Compound, Space group, System, Method, Result
Sc3CuSiS7, #173, shear strain of +1.12% between the [1-100] and [11-20] directions, DFT (PBEsol), energy relative to the unstrained structure 0.305 meV atom⁻¹; shear component of the stress tensor 0.495 GPa
Ca2NiGe, R3m, -, r²SCAN+rVV10, mean atoms-in-molecules (AIM) charge on Ca 1.04 e; mean atoms-in-molecules (AIM) charge on Ni -0.90 e; mean atoms-in-molecules (AIM) charge on Ge -1.18 e